Task: estimate the rVV10 result for a 2D sheet of Hf₂S₃Te (C2/m, no. 12) (2-layer stack).
Answer: cleavage energy 0.40 J/m²